{"compound": "cubic Au1 P1 Sr2", "space_group": "Fm-3m, #225", "method": "r²SCAN", "cell volume per atom [Å^3/atom]": 26.6}